Within DFT-r2SCAN, CaY2IrO6 [P21/c] is found to have a field gradient Vzz (Y) of -11.5 ×10²¹ V/m², a field gradient's asymmetry (Y) of 0.66, a field gradient Vzz (Ca) of -1.84 ×10²¹ V/m², a field gradient's asymmetry (Ca) of 0.45, a quadrupole coupling size (Ca) of 1.81 MHz and a highest NQR line (Ca) of 0.380 MHz.
ScAsO3 [C2/c] was studied in DFT-r2SCAN, where its field gradient Vzz (As) equals -26.6 ×10²¹ V/m², its field gradient's asymmetry (As) equals 0.31, its quadrupole coupling size (As) equals 200 MHz and its highest NQR line (As) equals 102 MHz.
Within DFT-r2SCAN, BiPt2La4 [Cmcm] is found to have a field gradient Vzz (Bi) of -16.5 ×10²¹ V/m², a field gradient's asymmetry (Bi) of 0.64, a quadrupole coupling size (Bi) of 169 MHz and a highest NQR line (Bi) of 27.1 MHz.
Within DFT-r2SCAN, TiTe [I41md] is found to have a field gradient Vzz (Ti) of 0.66 ×10²¹ V/m², a field gradient's asymmetry (Ti) of 0.46, a quadrupole coupling size (Ti) of 3.97 MHz, a highest NQR line (Ti) of 0.833 MHz, a field gradient Vzz (Te) of -2.03 ×10²¹ V/m² and a field gradient's asymmetry (Te) of 0.41.
Within DFT-r2SCAN, Cu4SiP10 [R3m] is found to have a field gradient Vzz (Si) of -2.26 ×10²¹ V/m² and a field gradient's asymmetry (Si) of 0.00.
Sn2YTe4 [Cmcm] was studied in r²SCAN+rVV10, where its field gradient Vzz (Y) equals 6.98 ×10²¹ V/m², its field gradient's asymmetry (Y) equals 0.46, its field gradient Vzz (Sn) equals -6.42 ×10²¹ V/m² and its field gradient's asymmetry (Sn) equals 0.22.
Within DFT-r2SCAN, Al2Ag4Y [I4/mmm] is found to have a field gradient Vzz (Y) of -0.42 ×10²¹ V/m², a field gradient's asymmetry (Y) of 0.00, a field gradient Vzz (Ag) of 2.75 ×10²¹ V/m², a field gradient's asymmetry (Ag) of 0.47, a field gradient Vzz (Al) of -0.53 ×10²¹ V/m² and a field gradient's asymmetry (Al) of 0.00.
Within r²SCAN+rVV10, vacancy-ordered double perovskite cesium hexachlorotechnetate [Fm-3m] is found to have a field gradient Vzz (Cs) of 0.031 ×10²¹ V/m², a field gradient's asymmetry (Cs) of 0.00, a quadrupole coupling size (Cs) of 0.0026 MHz, a highest NQR line (Cs) of 0.0006 MHz, a field gradient Vzz (Tc) of 0.00 ×10²¹ V/m² and a field gradient Vzz (Cl) of 14.6 ×10²¹ V/m².